crystal & symmetry & system & theory & remark & result \\
\hline
cesium lithium chloride CsLi$_{2}$Cl$_{3}$ & Pbcn, orthorhombic & holes & HSE06 with spin–orbit coupling & - & highest power factor over relaxation time (300 K) 10 ×10¹⁰ W/(m K² s); highest power factor over relaxation time (600 K) 17 ×10¹⁰ W/(m K² s); highest power factor over relaxation time (900 K) 20 ×10¹⁰ W/(m K² s) \\
Ga$_{4}$Sb$_{2}$SeSn & I$\bar{4}$2m, tetragonal & holes & r2SCAN with spin–orbit coupling & The undoped crystal's own electrons and holes change the coefficient by 10 μV/K or more up to 10¹⁹ per cm³ at 600 K and up to 10¹⁹ at 900 K, and the second set's often at heavier doping and lower temperature too. Those values, of which some even have their sign reversed, hang on the gap, and on giving electrons and holes the same relaxation time. r2SCAN usually makes a gap too narrow. HSE06 gives these bands a gap of 0.59 eV & highest power factor over relaxation time (with a coefficient of at least 100 microvolt per K, 300 K) 5.0 ×10¹⁰ W/(m K² s); highest power factor over relaxation time (with a coefficient of at least 100 microvolt per K, 600 K) 23 ×10¹⁰ W/(m K² s) \\
In$_{4}$N$_{12}$P$_{6}$S & Cm, monoclinic & holes & r2SCAN with spin–orbit coupling & The undoped crystal's own electrons and holes change the coefficient by 10 μV/K or more up to 10¹⁹ per cm³ at 900 K, and the second set's often at heavier doping and lower temperature too. Those values hang on the gap, and on giving electrons and holes the same relaxation time. r2SCAN usually makes a gap too narrow. HSE06 gives these bands a gap of 1.52 eV & highest power factor over relaxation time (300 K) 9.7 ×10¹⁰ W/(m K² s); highest power factor over relaxation time (600 K) 14 ×10¹⁰ W/(m K² s); highest power factor over relaxation time (900 K) 13 ×10¹⁰ W/(m K² s) \\
B$_{4}$Bi$_{2}$CaO$_{10}$ & P$\bar{1}$, triclinic & holes & r2SCAN with spin–orbit coupling & - & highest power factor over relaxation time (300 K) 10 ×10¹⁰ W/(m K² s); highest power factor over relaxation time (600 K) 9.2 ×10¹⁰ W/(m K² s); highest power factor over relaxation time (900 K) 8.5 ×10¹⁰ W/(m K² s) \\
OS$_{3}$Zn$_{4}$ & P$\bar{4}$3m, cubic & holes & HSE06 with spin–orbit coupling & - & highest power factor over relaxation time (with a coefficient of at least 100 microvolt per K, 300 K) 21 ×10¹⁰ W/(m K² s) \\
AsCaSbSrZn & Cmc2$_{1}$, orthorhombic & n-type carriers & HSE06 with spin–orbit coupling & - & highest power factor over relaxation time (with a coefficient of at least 100 microvolt per K, 900 K) 20 ×10¹⁰ W/(m K² s) \\
defect chalcopyrite Al$_{2}$HgS$_{4}$ & - & n-type carriers & HSE06 with spin–orbit coupling & - & highest power factor over relaxation time (300 K) 2.2 ×10¹⁰ W/(m K² s); highest power factor over relaxation time (600 K) 6.7 ×10¹⁰ W/(m K² s); highest power factor over relaxation time (900 K) 16 ×10¹⁰ W/(m K² s) \\
BaO$_{8}$PdS$_{2}$ & C2/m, monoclinic & n-type carriers & r2SCAN with spin–orbit coupling & - & highest power factor over relaxation time (300 K) 19 ×10¹⁰ W/(m K² s); highest power factor over relaxation time (600 K) 26 ×10¹⁰ W/(m K² s); highest power factor over relaxation time (900 K) 29 ×10¹⁰ W/(m K² s) \\